Calculated properties

r2SCAN meta-GGA gives Mg4Cu2In5 (space group P2/m) a ħω_p (intraband, unscreened) of 6.67 eV, a lowest unscreened intraband plasma energy over electric-field directions of 5.75 eV, a lowest bulk plasmon energy of 11.60 eV, a plasmonic quality factor −ε1/ε2 at 633 nm of 1.8, an absorptance averaged over the solar spectrum in the opaque limit of 15 % and a T_vis of a 10 nm film of 18 %.

r2SCAN meta-GGA predicts that LaRuIn4 (space group Pmma) has a ħω_p (intraband, unscreened) of 3.27 eV, a lowest unscreened intraband plasma energy over electric-field directions of 2.88 eV, a lowest bulk plasmon energy of 12.37 eV, an absorptance averaged over the solar spectrum in the opaque limit of 45 %, a T_vis of a 10 nm film of 22 % and a spectral width of the hyperbolic regime of 0.00 eV.

r2SCAN meta-GGA predicts that YbPtIn4 (space group Cmcm) has a ħω_p (intraband, unscreened) of 4.41 eV, a lowest unscreened intraband plasma energy over electric-field directions of 3.55 eV, a lowest bulk plasmon energy of 12.12 eV, a plasmonic quality factor −ε1/ε2 at 633 nm of 0.22, an absorptance averaged over the solar spectrum in the opaque limit of 33 % and a T_vis of a 10 nm film of 17 %.

r2SCAN meta-GGA predicts that Ti5Rh4Ir (space group P4/mmm) has a ħω_p (intraband, unscreened) of 4.68 eV, a lowest unscreened intraband plasma energy over electric-field directions of 4.39 eV, a lowest bulk plasmon energy of 11.99 eV, an absorptance averaged over the solar spectrum in the opaque limit of 42 %, a T_vis of a 10 nm film of 21 % and a spectral width of the hyperbolic regime of 0.00 eV.

r2SCAN meta-GGA gives ZrRuSn (space group P-62m) a ħω_p (intraband, unscreened) of 1.37 eV, a lowest unscreened intraband plasma energy over electric-field directions of 1.06 eV, a lowest bulk plasmon energy of 17.11 eV, an absorptance averaged over the solar spectrum in the opaque limit of 49 %, a T_vis of a 10 nm film of 16 % and a spectral width of the hyperbolic regime of 0.00 eV.

r2SCAN meta-GGA predicts that vanadium aluminum carbide (space group R3m) has a ħω_p (intraband, unscreened) of 4.14 eV, a lowest unscreened intraband plasma energy over electric-field directions of 2.15 eV, a lowest bulk plasmon energy of 13.45 eV, an absorptance averaged over the solar spectrum in the opaque limit of 48 %, a T_vis of a 10 nm film of 24 % and a spectral width of the hyperbolic regime of 0.00 eV.

r2SCAN meta-GGA predicts that PdPt6Zn5 (space group Immm) has a ħω_p (intraband, unscreened) of 5.56 eV, a lowest unscreened intraband plasma energy over electric-field directions of 5.07 eV, a plasmonic quality factor −ε1/ε2 at 633 nm of 0.21, an absorptance averaged over the solar spectrum in the opaque limit of 35 %, a T_vis of a 10 nm film of 23 % and a spectral width of the hyperbolic regime of 0.00 eV.